Task: estimate the HSE06 result for CsSmS2 [No. 166] (remark: other calculations of this phase find no net moment).
Answer: magnetic moment 5.0 μB per formula unit

Q: What does r2SCAN+rVV10 give for CoMnO3(OH) [No. 7]?
A: The magnetic moment per formula unit is 0.00 μB.

Q: What does r²SCAN give for Ti5Co8Rh2In5 [I4/mmm]?
A: The net magnetic moment per f.u. is 0.00 μ_B.

Q: What does r²SCAN give for GeWO5 [No. 26]?
A: The total spin moment is 0.00 μB per formula unit.

Task: estimate the PBE+D3 result for monoclinic MoO2 [P21/c].
Answer: magnetic moment 0.00 μB per formula unit

Task: estimate the revPBE result for CoAlNi [P3m1].
Answer: magnetic moment per formula unit 0.00 μB

Task: estimate the r²SCAN result for MgS2O7 [No. 2].
Answer: net moment 0.00 μB/formula unit

Task: estimate the PBEsol result for AlCo2Ag [P4/mmm] (remark: another spin order may be lower).
Answer: magnetic moment 2.09 μB per formula unit